First-principles data

1. Ag3O4 [P21/c]: r²SCAN shortest distance between two atoms 2.033 Å
2. BiGaSe₃ [P2₁/m]: PBEsol shortest distance between two atoms 2.333 Å